DFT results

| Formula | Space group | Method | Result |
|---|---|---|---|
| InCuBiSe4 | P63/mmc, No. 194 | r2SCAN+rVV10 | density 6.69 g cm⁻³; energy above the convex hull of competing phases 27 meV per atom; cohesive energy Ec 3.31 eV per atom; total density of states (TDOS) at EF 0.18 per eV per atom |
| TaY2N3O | Immm, No. 71 | HISS | calculated lowest direct bandgap 1.775 eV; harmonic mean of the directional hole effective masses 0.324 m_0 |